First-principles data

## Ni₂AuInSb (P3m1)
DFT-PBEsol results
conventional cell volume: 83.50 Å³
number of formula units Z: 1

## Rb4SiS4 (P42/nmc)
r2SCAN+rVV10 results
conventional cell volume: 557.1 Å³
number of atoms in the cell: 18
volume per atom: 30.95 Å³

## In₃NSb₂ (I-4m2)
DFT-PBEsol results
conventional cell volume: 323.0 Å³
number of formula units Z: 2

## Hf₂MnAu₉ (P4/mmm)
DFT-PBEsol results
conventional cell volume: 210.3 Å³
number of formula units Z: 1
volume per atom: 17.53 Å³

## TiCuHg₂ (F-43m)
DFT-r2SCAN results
conventional cell volume: 279.4 Å³
number of formula units Z: 4

## L21 YPd₂In
DFT-r2SCAN results
conventional cell volume: 309.1 Å³
number of atoms in the cell: 16
volume per atom: 19.32 Å³

## PbTiAlSnO₆ (Pm)
OFR2 results
conventional cell volume (Z = 1): 122.8 Å³

## TaW₇ (Im-3m)
rVV10 results
conventional cell volume: 265.0 Å³
number of formula units Z: 2

## alpha-quartz GeO₂
MACE-MPA-0 (machine-learned potential) results
conventional cell volume: 129.3 Å³
number of atoms in the cell: 9

## CsGaSbH (P3m1)
SevenNet-l3i5+D3(BJ) (machine-learned potential) results
conventional cell volume: 110.6 Å³
number of atoms in the cell: 4

## MgZn₂S₂Se (P3m1)
PET-MAD-S 1.6 (machine-learned potential) results
conventional cell volume (6 atoms): 130.0 Å³
volume per atom: 21.66 Å³

## Rh2BiSb (P21/m)
r2SCAN+D4 results
conventional cell volume (Z = 2): 158.8 Å³